Crystal, Space group, Functional, Energy above hull [meV/atom], Cohesive energy [eV/atom], Density [g/cm³], Formation energy with spin-orbit coupling [eV/atom]
Cs₂NaAlBi₂, "Ibam, No. 72", r²SCAN+rVV10, 0.0, 2.46, 5.28, -0.517